La2Rh3AgAs4 (P-4m2) by r²SCAN -> density of states at the Fermi energy 0.47 per eV per atom
cubic YZnF₆ (Fm-3m) by r²SCAN -> density of states at the Fermi energy 0.32 per eV per atom